AlCuTi2 (Pmmm, No. 47), 4 GPa by r²SCAN → maximum first-shell bond length around titanium 2.839 Å, volume strain εV -2.916 %